TmBi2O4Cl [P4/mmm] | r2SCAN+rVV10 (remark: 4f moments left out) | net magnetic moment: 0.00 μB per formula unit
Hf3SeS [I4mm] | r2SCAN+rVV10 | net magnetic moment: 0.00 μB/formula unit
Y15PdAu16 [Fm-3m] | r2SCAN meta-GGA | net magnetic moment: 0.00 μB/formula unit
PtSnSe [Pmn2_1] | DFT (PBE) | total spin moment per formula unit: 0.00 μB